Crystal & Space group & Case & Theory & Result & lab value \\
\hline
ZrSe$_{2}$O$_{6}$ & P-3m1 & - & evGW@r²SCAN & calculated lowest direct bandgap 7.001 eV & - \\
Li2BaSiO4 & I-42m & - & DD-r²SCANH & calculated lowest direct bandgap 8.320 eV & - \\
GaAlAsSb & Pmc2$_{1}$ & (010) surface, thickness t = 21.6 Å & TASK & calculated lowest direct bandgap 0.972 eV & - \\
F & Cmce & at p = 2 GPa & rVV10 & calculated lowest direct bandgap 2.256 eV & - \\
chalcostibite CuSbS$_{2}$ & Pnma & -1.2% [010] uniaxial strain & HSE & calculated lowest direct bandgap 1.826 eV; strain-induced change in total energy 0.851 meV/atom; uniaxial stress σ (positive in tension) -0.983 GPa & unstrained CuSbS2 (Pnma): smallest direct gap 1.6 eV (300 K, optical absorption) \\
Cu$_{2}$O & Pn-3m & at p = 4 GPa & HSE & calculated lowest direct bandgap 2.056 eV & Cu2O (cuprite, Pn-3m) at ambient pressure: band gap 2.2 eV \\
HfSiGe$_{2}$O$_{8}$ & Cmmm & at the lattice parameters of HfTiGe$_{2}$O$_{8}$ & r²SCAN & calculated lowest direct bandgap 2.414 eV & - \\
CdHg$_{2}$S$_{2}$Se & R3m & - & M06-SX & calculated lowest direct bandgap 0.768 eV; orientationally averaged effective hole mass (harmonic average) 0.183 m0 & - \\